DFT results

Q: What does HSE03 give for monoclinic CoNi3 in C2/m (remark: doubtful: the cell isn't fully relaxed)?
A: The conventional cell volume is 93.46 Å³ and the number of atoms in the cell is 8.

Q: What does DFT (r2SCAN) give for BaIr2 in Fd-3m?
A: The unit-cell volume (24 atoms) is 488.4 Å³ and the volume per atom is 20.35 Å³.

Task: estimate the DFT (PBE) result for rhombohedral AgS2Y in R-3m.
Answer: unit-cell volume (hexagonal axes) 327.5 Å³ and number of formula units Z 3

Q: What does SevenNet-l3i5 (machine-learned potential) give for cubic InScZn in F-43m?
A: The cell volume V (12 atoms) is 263.9 Å³.

Task: estimate the DFT (PBEsol) result for monoclinic N4NbO2TaY2 in Pm.
Answer: conventional cell volume 128.1 Å³, number of formula units Z 1 and volume per atom 12.81 Å³

Task: estimate the DFT (r2SCAN) result for ZnSi6P2 in I41/amd.
Answer: unit cell volume 707.8 Å³ and number of formula units Z 4

Task: estimate the SevenNet-l3i5 (machine-learned potential) result for cubic protactinium dioxide in Fm-3m.
Answer: cell volume 163.5 Å³ and number of atoms in the cell 12

Q: What does DFT (PBEsol) give for rhombohedral ordered Ni3Te1.5Se0.5 in R3?
A: The conventional cell volume (hexagonal axes) is 492.4 Å³ and the number of atoms in the cell is 30.

Q: What does GFN1-xTB (tight binding) give for Mo4S5Se3 in P3m1 (remark: doubtful: it relaxed to a cell whose proportions differ from the given one's by over 8%)?
A: The volume of the conventional unit cell is 225.4 Å³ and the number of formula units Z is 1.

Task: estimate the DFT (r2SCAN) result for cubic Hf3O8Zr in P-43m.
Answer: unit cell volume 130.3 Å³ and number of formula units Z 1

Q: What does DFT (r2SCAN) give for trigonal O2Sn3Yb9 in P-3m1?
A: The unit-cell volume is 332.2 Å³ and the number of atoms in the cell is 14.

Q: What does DFT-LDA give for Mo2Se3Te in P3m1?
A: The unit cell volume is 122.0 Å³ and the number of atoms in the cell is 6.

Task: estimate the DFT (r2SCAN) result for monoclinic B2K2O13S3 in C2.
Answer: unit cell volume (40 atoms) 529.6 Å³ and volume per atom 13.24 Å³

Task: estimate the DFT (r2SCAN) result for In3NAs2 in P3m1.
Answer: volume of the unit cell (6 atoms) 143.4 Å³

Q: What does DFT (r2SCAN) give for Fe5Co2Al7 in C2/m?
A: The conventional cell volume is 345.0 Å³ and the number of formula units Z is 2.

Q: What does DFT (r2SCAN) give for orthorhombic La2OS4Sn in Pbam?
A: The cell volume (16 atoms) is 331.2 Å³.

Q: What does r2SCAN+rVV10 give for orthorhombic niobium pentoxide in Pmmn?
A: The unit cell volume is 195.0 Å³, the number of formula units Z is 2 and the volume per atom is 13.93 Å³.

Task: estimate the PET-OMAD-S+D3(BJ) (machine-learned potential) result for SrB2Se4 in Cccm.
Answer: unit-cell volume 581.7 Å³ and number of formula units Z 4

Task: estimate the revPBE result for rutile molybdenum dioxide in P42/mnm (remark: doubtful: the cells may be in different spin or electronic states, so their differences needn't come from the stated change).
Answer: unit cell volume (Z = 2) 70.72 Å³

Q: What does rVV10 give for monoclinic SSe5Sn2Te in Cm?
A: The cell volume V (Z = 2) is 488.6 Å³ and the volume per atom is 27.14 Å³.

Q: What does DFT (PBEsol) give for tetragonal SSiTi in P4/nmm?
A: The unit cell volume (6 atoms) is 86.64 Å³.

Q: What does r2SCAN+D4 give for orthorhombic As2F4 in Pnnm?
A: The cell volume V (Z = 2) is 199.3 Å³.

Q: What does hybrid DFT (HSE06) give for orthorhombic BeLi2O12P4 in C2221?
A: The cell volume V is 1013 Å³ and the number of atoms in the cell is 76.

Q: What does hybrid DFT (HSE06) give for cubic GePtSn in F-43m?
A: The unit cell volume (12 atoms) is 244.9 Å³.